Computed values

Formula	Symmetry	System	Functional	Highest power factor over relaxation time (with a coefficient of at least 100 microvolt per K, 300 K) [×10¹⁰ W/(m K² s)]
ScInSnF₆	P3m1, #156	conduction electrons	r²SCAN+SOC	9.7